[DFT (PBEsol)] tetragonal BaFeLaO₆Ta [I-4, #82] (remark: another spin order may be lower): magnetic moment per formula unit = 4.0 μB
[DFT (PBE)] hexagonal MoNiP₂ [P6₃/mmc, #194]: net moment per formula unit = 0.00 μB
[DFT (LDA)] FeB [Pnma]: magnetic moment = 1.16 μB/formula unit
[DFT (r2SCAN)] monoclinic CrHfN₃Nb [C2, #5] (remark: another spin order may be lower): total magnetic moment = 2.39 μB per formula unit
[DFT (r2SCAN)] Ba2UO2Br2F4 [I4/mmm]: net magnetic moment = 0.00 μB per formula unit
[DFT (r2SCAN)] orthorhombic AlCaLaSi [Amm2, #38]: magnetic moment per formula unit = 0.00 μB
[DFT (r2SCAN)] tetragonal Cr₈Fe₃MgO₁₆ [P-4m2, #115] (remark: other calculations of this phase find no net moment): net moment per formula unit = 12.01 μB
[DFT (PBE)] cubic Ni₇Pt [Fm-3m, #225]: net moment = 4.93 μB/formula unit
[DFT (PBEsol)] tetragonal CoMnPd [I4mm, #107] (remark: doubtful; another spin order may be lower): net moment = 4.59 μB/formula unit
[DFT (PBEsol)] orthorhombic Ni₂SnY₂ [Immm, #71]: total spin moment per formula unit = 0.00 μB
[DFT (PBEsol)] monoclinic CrPtRh₂ [C2/m, #12] (remark: another spin order may be lower): total spin moment = 1.64 μB/formula unit
[DFT (PBEsol)] hexagonal Sn₂V [P6₂22, #180]: net magnetic moment per formula unit = 0.48 μB
[DFT (r2SCAN)] rhombohedral Fe₁₅La₂Mn₂ [R-3m, #166]: magnetic moment = 45.00 μB per formula unit
[hybrid DFT (HSE06)] orthorhombic Cu₂F₅Li [Cmcm, #63] (remark: other calculations of this phase find no net moment): net moment per formula unit = 2.0 μB
[r2SCAN+rVV10] LiAgPuBr6 [P-31c]: total magnetic moment = 4.00 μB per formula unit
[r2SCAN+D4] orthorhombic cadmium dihydroxide (Cd(OH)₂) [Cmc2₁, #36]: magnetic moment per formula unit = 0.00 μB
[DFT (r2SCAN)] Ti3Co4In [P4/mmm]: net moment = 3.00 μB per formula unit
[DFT (r2SCAN)] LuYFe3Co [R3m]: net moment = 6.91 μB per formula unit
[DFT (r2SCAN)] tetragonal AlLaSi [P4/nmm, #129] (remark: the magnetic order is undecided): total magnetic moment per formula unit = 0.13 μB
[r2SCAN+rVV10] monoclinic AlAs₄Mn₃Mo [C2/m, #12] (remark: the magnetic order is undecided): magnetic moment = 11.26 μB/formula unit
[DFT (r2SCAN)] orthorhombic TmZn₃ [Pnma, #62] (remark: 4f moments left out): magnetic moment = 0.00 μB per formula unit
[DFT (r2SCAN)] monoclinic FeIn₂Si [Cm, #8]: net magnetic moment per formula unit = 0.00 μB
[BEEF-vdW] CsCl-type ErZn (remark: another spin order may be lower): total magnetic moment per formula unit = 2.38 μB
[DFT (PBEsol)] monoclinic CoCu₂Se₂SiTe₂ [C2, #5] (remark: not the ground state): magnetic moment = 2.39 μB/formula unit